{"formula": "CdHg₆Te₇", "sg": "R3m", "xc": "r2SCAN meta-GGA", "lowest optical phonon at the zone centre (negative if imaginary) [cm⁻¹]": 13.19}
{"formula": "ThIr₃B₂", "sg": "P6/mmm", "xc": "r2SCAN meta-GGA", "mean Bader charge (Th) [e]": 1.87, "mean Bader charge (Ir) [e]": -0.62, "mean Bader charge (B) [e]": -0.01}
{"formula": "MgAgIn2", "sg": "R-3m", "xc": "r2SCAN meta-GGA", "interband ε2 (3 eV)": 7.7, "interband ε2 (5 eV)": 1.7}
{"formula": "CrTaS₄", "sg": "P2/m", "xc": "r2SCAN+rVV10", "bulk modulus [GPa]": 38}